La2O (P4/mmm, no. 123) / r²SCAN / unit cell volume 69.23 Å³ / number of formula units Z 1
In2CrF4 (P2/m, no. 10) / r2SCAN+U+rVV10 / unit cell volume 114.3 Å³ / number of atoms in the cell 7